First-principles data

vdW-DF-C09 predicts that SrBr₂ (space group No. 136) has a cell volume (Z = 2) of 220.8 Å³ and a volume per atom of 36.80 Å³. r²SCAN+U predicts that CuPdO2 (space group Pmmm) has a volume of the conventional unit cell of 46.80 Å³, a number of formula units Z of 1 and a volume per atom of 11.70 Å³. r²SCAN gives Cs₂UO₄ (space group No. 65) a unit cell volume (14 atoms) of 377.7 Å³ and a volume per atom of 26.98 Å³. HISS+SOC predicts that In₆P₃SbAs₂ (space group No. 12) has a volume of the unit cell of 533.8 Å³, a number of atoms in the cell of 24 and a volume per atom of 22.24 Å³. r²SCAN predicts that NaLiTa₇C₆N₂ (space group No. 156) has a conventional cell volume of 204.3 Å³, a number of formula units Z of 1 and a volume per atom of 12.02 Å³. HSE06 predicts that Ti₂HgI₂Br₂ (space group No. 12) (remark: doubtful: it relaxed to a cell whose proportions differ from the given one's by over 8%) has a unit cell volume (Z = 2) of 473.5 Å³. GGA-PBEsol predicts that Al₄Zr₄Te₃Se (space group No. 107) has a unit cell volume (24 atoms) of 524.8 Å³ and a volume per atom of 21.87 Å³. HISS predicts that Ti₂TaNbRu₂Al₁₀ (space group No. 139) has a conventional cell volume of 484.4 Å³ and a number of atoms in the cell of 32. r²SCAN gives HgZnSi2Bi4 (space group I-4) a volume of the conventional unit cell of 515.8 Å³, a number of atoms in the cell of 16 and a volume per atom of 32.24 Å³. PET-OMat-S (machine-learned potential) predicts that LiInO₂ (space group No. 141) has a conventional cell volume of 181.7 Å³ and a number of atoms in the cell of 16. r²SCAN+rVV10 predicts that CoCu (space group No. 166) has a unit cell volume (hexagonal axes) of 131.4 Å³, a number of formula units Z of 6 and a volume per atom of 10.95 Å³. LDA predicts that NaLiCuPS4 (space group I-4) has a unit cell volume (Z = 2) of 295.1 Å³.